First-principles data

triclinic C₁₀H₁₀ClCrNO₃ in P-1, No. 2 by r2SCAN+rVV10 => stiffness matrix element C44 6.3 GPa, stiffness matrix element C55 12.1 GPa, stiffness matrix element C66 9.3 GPa, stiffness matrix element C14 -3.3 GPa, stiffness matrix element C15 -4.0 GPa, stiffness matrix element C16 -5.6 GPa
orthorhombic CoNiCu₂ in Imm2, No. 44 by EAM (force field) => bulk modulus B 133 GPa
Ca2CrO4 in C2 by r2SCAN+U => avg. Bader vol. (Ca) 11.6 Å3, avg. Bader vol. (Cr) 6.5 Å3, avg. Bader vol. (O) 13.0 Å3
trigonal In₂GaAl₃N₆ in P31m, No. 157 by GGA-PBEsol => bulk modulus B 174 GPa
hexagonal VRh₃ in P6₃/mmc, No. 194 by r2SCAN meta-GGA => ⟨q_Bader⟩(V) 1.28 e, ⟨q_Bader⟩(Rh) -0.43 e
monoclinic La₂Ti₂O₇ by r2SCAN meta-GGA => B/G ratio 2.09, speed of sound (longitudinal) 6.41 km/s, transverse elastic wave velocity v_t 3.47 km/s, Debye-averaged speed of sound 3.87 km/s, Debye characteristic temperature 493 K, minimum lattice thermal conductivity κ_min 1.4 W/(m K)
tetragonal MgPt₅P in P4/mmm, No. 123 by r2SCAN meta-GGA => 298 K rms displacement ⟨u_c²⟩^(1/2) of magnesium atoms 0.081 Å, root-mean-square displacement of magnesium perpendicular to the c axis at 298 K 0.082 Å, 298 K rms displacement ⟨u_c²⟩^(1/2) of platinum atoms 0.066 Å, root-mean-square displacement of platinum perpendicular to the c axis at 298 K 0.068 Å, 298 K rms displacement ⟨u_c²⟩^(1/2) of phosphorus atoms 0.070 Å, root-mean-square displacement of phosphorus perpendicular to the c axis at 298 K 0.069 Å
monoclinic CsAgVBr₆ in C2, No. 5 by r2SCAN+U+rVV10 => energy above hull (E_hull) 89 meV per atom, crystallographic density D_x 3.95 g/cm3
cubic Zn₄Se₃S in P-43m, No. 215, n-type conduction by r2SCAN + SOC => thermoelectric power at 900 K and a carrier density of 1e+18 cm⁻³ -394 μV/K, thermoelectric power at 900 K and a carrier density of 1e+19 cm⁻³ -206 μV/K, thermoelectric power at 900 K and a carrier density of 1e+20 cm⁻³ -72 μV/K
monoclinic Ag₂Al₂SeS₃ in C2, No. 5, F_Se center by HSE06 hybrid DFT => ε(−/+) − E_v 2.28 eV, E_c − ε(−/+) 0.64 eV
rhombohedral MgO in R-3m, No. 166, at T = 600 K by r2SCAN meta-GGA => κ_L along a 11 W/(m K), b-axis lattice thermal conductivity 11 W/(m K), c-axis phonon thermal conductivity k_ph 7.9 W/(m K)
orthorhombic HfPd in Cmcm, No. 63 by r2SCAN meta-GGA => N_5d(E_F) of Hf in states/(eV·Hf atom) 0.75, N_4d(E_F) of Pd in states/(eV·Pd atom) 0.11
tetragonal CaIr₄Zn₈ in I4/mmm, No. 139 by r2SCAN meta-GGA => DOS at E_F 0.33 per eV per atom
Hf2Pt9Sb in P4/mmm by r2SCAN meta-GGA => N_5d(E_F) of Hf in states/(eV·Hf atom) 0.16, N_5d(E_F) of Pt in states/(eV·Pt atom) 0.21, N_5s(E_F) of Sb in states/(eV·Sb atom) 0.040, N_5p(E_F) of Sb in states/(eV·Sb atom) 0.85
monoclinic Pt₈Cu₂Sn in C2/m, No. 12 by r2SCAN meta-GGA => L* (CIELAB colour) 85, a* value 0.00, b* coordinate in CIELAB colour space 5, chroma C* 5
tetragonal K₂CuF₅ in P4/mmm, No. 123 by r2SCAN meta-GGA => m_h (∥ ab) 32 m_0
C9H6FeO8 in P-1, at 1 GPa by r2SCAN0 => theoretical band gap 4.69 eV
tetragonal Ca₂Au₄AlSi₃ in P-4m2, No. 115 by r2SCAN meta-GGA => avg. Bader vol. (Ca) 13.7 Å3, avg. Bader vol. (Au) 26.6 Å3, avg. Bader vol. (Al) 8.1 Å3, avg. Bader vol. (Si) 16.2 Å3
Sc2HfVO in P4/mmm, on the lattice of Sc2HfNbO by r2SCAN meta-GGA => average nearest-neighbour interatomic distance 2.379 Å, mean V-site bond distance (CN = 12) 3.127 Å
rhombohedral Mg₃Cu₈Zn in R3m, No. 160 by r2SCAN meta-GGA => reflectance (λ = 450 nm) 63 %, reflectance (λ = 550 nm) 75 %, reflectance (λ = 633 nm) 75 %, reflectance (λ = 650 nm) 76 %
rhombohedral LaGaO₃, Oᵢ center, defect formation energy minimized over growth conditions by r2SCAN with HSE06 band edges (remark: further charges may be stable) => formation energy (E_F = E_g/2) 3.03 eV
Ni2MnTi3(PO4)6 in R3, at 600 K by r2SCAN+U => phonon frequency at 50% of cumulative κ_lat (grain size 100 nm) 61 1/cm, phonon frequency at 90% of cumulative κ_lat (grain size 100 nm) 241 1/cm
rhombohedral TaSe₂ in R-3m, No. 166 by r2SCAN+rVV10 => reflectance (λ = 450 nm) 21 %, reflectance (λ = 550 nm) 35 %, reflectance (λ = 633 nm) 50 %, reflectance (λ = 650 nm) 51 %
tetragonal NaCo₄B₄ in P4₂/n, No. 86 by r2SCAN meta-GGA => shear strain γ at the maximum of the stress–strain curve 20 %, theoretical shear strength of the (001) planes in the a direction 16.9 GPa
hexagonal TlScS₂ in P6₃/mmc, No. 194, n-type conduction by r2SCAN + SOC (remark: The undoped crystal's own electrons and holes change the coefficient by 10 μV/K or more up to 10¹⁸ per cm³ at 900 K, and the second set's often at heavier doping and lower temperature too. Those values hang on the gap, and on giving electrons and holes the same relaxation time. r2SCAN usually makes a gap too narrow. HSE06 gives these bands a gap of 1.27 eV) => thermoelectric power at 600 K and a carrier density of 1e+18 cm⁻³ -734 μV/K, thermoelectric power at 600 K and a carrier density of 1e+19 cm⁻³ -536 μV/K, thermoelectric power at 600 K and a carrier density of 1e+20 cm⁻³ -341 μV/K, thermoelectric power at 600 K and a carrier density of 1e+21 cm⁻³ -158 μV/K
tetragonal Sr₃Sc₂O₅Se in P4/mmm, No. 123 by r2SCAN meta-GGA => B/G ratio 2.13, speed of sound (longitudinal) 5.65 km/s, transverse elastic wave velocity v_t 3.04 km/s, Debye-averaged speed of sound 3.39 km/s, Debye characteristic temperature 396 K, minimum lattice thermal conductivity κ_min 1.0 W/(m K)
Sr2ZnUS5 in Cmc21 by r2SCAN meta-GGA => hole mass along the a-axis 0.66 m_0, m_h* along c 4.4 m_0
amorphous HfO₂ covered by largely disordered Ti₃Sc, with 2 interfacial O atoms per nm² by r2SCAN with HSE06 band edges (remark: a learned potential made the glass; doubtful) => p-type SBH 4.471 eV
wurtz-kesterite Li₂CoSnS₄ by r2SCAN shifted to the HSE06 gap => static refractive index n(0) 2.16, electronic dielectric constant 4.66, refractive index at 589 nm 2.25, Δn (long-wavelength limit) 0.029, birefringence at 589 nm 0.039, Abbe no. 15
rhombohedral Pd₂HfO₅ in R-3m, No. 166 by r2SCAN meta-GGA => crystallographic density D_x 8.07 g/cm3, decomposition energy (negative if stable) 303 meV per atom, atomization energy per atom 5.04 eV/atom, D(E_F) 0.40 per eV per atom
hexagonal ZnO(11-20) covered by orthorhombic LaYO₃(110) by r2SCAN+rVV10 with HSE06 band edges => valence-band offset (LaYO₃ minus ZnO) 0.10 eV, conduction-band offset (LaYO₃ minus ZnO) 3.94 eV
cubic ScMg₂Au in F-43m, No. 216 by r2SCAN meta-GGA => absorption cross section per particle volume (C_abs/V) for a small sphere immersed in water, 400 to 700 nm 18 μm²/μm³, absorption cross section per particle volume (C_abs/V) for a small sphere immersed in water, 700 to 1350 nm 5.1 μm²/μm³